Computed values

| formula | space group | functional | remark | magnetic moment per formula unit [μB] |
|---|---|---|---|---|
| Co3Nb2O8 | No. 2 | vdW-DF-cx | another spin order may be lower | 9.00 |
| Mg15Al2N2 | No. 156 | r2SCAN meta-GGA | - | 0.00 |
| BiGaTe2 | No. 160 | r2SCAN+rVV10 | - | 0.00 |
| Mn2CoAuGe2 | No. 187 | DFT (PBEsol) | not the ground state | 6.35 |
| ZrFe5Si3 | No. 123 | r2SCAN meta-GGA | - | 0.00 |
| BaMnSn | No. 129 | r2SCAN+rVV10 | - | 0.00 |
| V9Ru3Au4 | P4mm | r2SCAN meta-GGA | - | 0.00 |
| Co8Ge2B3 | No. 59 | r2SCAN meta-GGA | - | 0.00 |
| Mg2HfSe4 | No. 65 | r2SCAN meta-GGA | - | 0.00 |
| Y6PdI10 | No. 2 | r2SCAN+rVV10 | - | 0.00 |
| NaScTi2O6 | No. 26 | r2SCAN meta-GGA | - | 0.00 |
| CdCoBr4 | No. 20 | r2SCAN+U+rVV10 | - | 0.00 |
| HgNbSe3 | C2 | r2SCAN+rVV10 | - | 0.00 |
| TiFePt2 | No. 69 | BEEF-vdW | another spin order may be lower | 2.44 |
| NaCrSnO4 | Imma | PBE+U | - | 0.00 |
| Ca2NH (calcium nitride hydride) | No. 166 | r2SCAN meta-GGA | - | 0.00 |
| YPtAl | No. 62 | r2SCAN meta-GGA | - | 0.00 |
| Sr7Ru8O24 | No. 123 | r2SCAN meta-GGA | the magnetic order is undecided | 18.00 |
| elpasolite Cs2NaInBr6 | - | r2SCAN meta-GGA | - | 0.00 |
| FeCoB2 | I-4m2 | DFT (PBEsol) | - | 1.62 |
| alpha-magnesium sesquicarbide | - | r2SCAN meta-GGA | - | 0.00 |
| HfNb2TiO8 | P2/m | WC | another spin order may be lower | 0.96 |
| CdSnSb2 | No. 115 | r2SCAN+rVV10 | - | 0.00 |
| OsBeGe | No. 107 | r2SCAN meta-GGA | - | 0.00 |